First-principles data

Task: estimate the DFT-r2SCAN result for Ga3Sn5 (Cmmm).
Answer: maximum ρλ over the transport axes 7.83 ×10⁻¹⁶ Ω m²

Task: estimate the DFT-r2SCAN result for Sr$_{6}$MgGa$_{2}$ (Immm).
Answer: maximum ρλ over the transport axes 73.7 ×10⁻¹⁶ Ω m² and spin polarization of the current 76 %

Task: estimate the DFT-r2SCAN result for Ta$_{8}$Nb (I4/mmm).
Answer: maximum ρλ over the transport axes 5.21 ×10⁻¹⁶ Ω m²

Q: What does DFT-r2SCAN give for LaNi$_{2}$Cu (R3m)?
A: The maximum ρλ over the transport axes is 22.1 ×10⁻¹⁶ Ω m².